Simulation summary

Task: estimate the r²SCAN result for Bi2MgO4 (C2/m).
Answer: ⟨ħω_LO⟩ 54 meV

Task: estimate the r²SCAN+rVV10 and r²SCAN result for CdGaSbS (R3m).
Answer: ⟨ħω_LO⟩ 32 meV

Task: estimate the r²SCAN result for Cu3TaTeS3 (R3m).
Answer: ⟨ħω_LO⟩ 42 meV

Task: estimate the r²SCAN result for CaZrV2O8 (I-4m2).
Answer: ⟨ħω_LO⟩ 69 meV

Task: estimate the r²SCAN+rVV10 and r²SCAN result for Ga3AsSe3 (Cm).
Answer: ⟨ħω_LO⟩ 25 meV

Task: estimate the r²SCAN result for Cd2Ru(CN)6 (P-31m).
Answer: ⟨ħω_LO⟩ 33 meV

Q: What does r²SCAN give for LaBS3 (Pna2_1)?
A: The ⟨ħω_LO⟩ is 30 meV.

Task: estimate the r²SCAN result for type-I clathrate Si (Pm-3n).
Answer: ⟨ħω_LO⟩ 37 meV

Task: estimate the r²SCAN+rVV10 and r²SCAN result for Bi2AlSe2BrCl4 (P-1).
Answer: ⟨ħω_LO⟩ 19 meV

Task: estimate the r²SCAN result for wurtzite BAs (P63mc).
Answer: ⟨ħω_LO⟩ 86 meV

Task: estimate the r²SCAN result for Y2WO6 (P2/c).
Answer: ⟨ħω_LO⟩ 72 meV

Q: What does r²SCAN give for Sc4N2S3 (C2/m)?
A: The ⟨ħω_LO⟩ is 59 meV.